[r²SCAN] ordered LaZn2In1.5Al0.5 (P-4m2, tetragonal): (ρλ)_max (worst transport axis) = 23.4 ×10⁻¹⁶ Ω m²
[MACE-MPA-0 (machine-learned potential)] (11-20) ordered PbS0.5Te0.5 surface (R3m, rhombohedral), 10.6 Å film: surface energy per unit area = 0.20 J/m^2
[LDA] ordered GaSe0.75S0.25 (C2/m, monoclinic), two-dimensional structure, 1 layer (remark: doubtful): surface ionisation energy = 5.88 eV
[r2SCAN+rVV10] ordered InAs0.5P0.5 (P-4m2, tetragonal): root-mean-square displacement of In along one axis at 0 K = 0.041 angstrom, root-mean-square displacement of As along one axis at 0 K = 0.042 angstrom, root-mean-square displacement of P along one axis at 0 K = 0.050 angstrom